Computed values

SrMoF5 in C2/c
functional: HSE06
highest Mo on-site moment magnitude within atom-centered spheres: 1.70 μ_B

ZnSrPF in P4/nmm, tetragonal
functional: r2SCAN
mean on-site interatomic force constant (IFC) for Sr: 102 N/m
mean on-site interatomic force constant (IFC) for Zn: 82 N/m
mean on-site interatomic force constant (IFC) for P: 119 N/m
mean on-site interatomic force constant (IFC) for F: 81 N/m